| Compound | Method | Shortest interatomic distance across the interface [Å] | Dipole potential step across the interface [eV] |
|---|---|---|---|
| Pm-3m ScAl3(100) on P4/nmm BaHfN2(001) | r2SCAN+rVV10 | 2.30 | 3.35 |
| Pm-3m Ni3Si(110) on Ia-3 Sc2O3(110) | r2SCAN+rVV10 | 1.87 | 1.45 |